Simulation summary

With PET-MAD-S 1.6 (machine-learned potential), we obtain for a Pd_Ru center in Nb4VRu [P4/mmm, #123] (on 1 of 4 sublattice sites) an energy of substitution of 0.46 eV.